When K2LiPS4 (space group #70) is calculated with r2SCAN+rVV10 shifted to the HSE06 gap, the refractive index for 589 nm light polarised parallel to the a-axis is 1.99, the index of refraction for b-polarized light (589 nm) is 1.99 and the index of refraction along c at a wavelength of 589 nm is 1.97.
We ran r²SCAN on Pt3Au2In8 (space group #65) and found that its ε1 at 633 nm is -10 and its optical dielectric constant (imaginary part, 633 nm) is 21.